KSn3Br7 [C2/m]; r²SCAN+rVV10; K-site Vzz -1.75 ×10²¹ V/m²; K quadrupolar asymmetry parameter ηQ 0.01; absolute value of the nuclear quadrupole coupling constant of potassium 2.56 MHz; K NQR frequency ν_NQR (highest line) 1.28 MHz
palladium platinum boride (PdPt6B3) [P1]; r2SCAN; Pd-site Vzz 8.15 ×10²¹ V/m²; Pd quadrupolar asymmetry parameter ηQ 0.24; absolute value of the nuclear quadrupole coupling constant of palladium 130 MHz; Pd NQR frequency ν_NQR (highest line) 38.6 MHz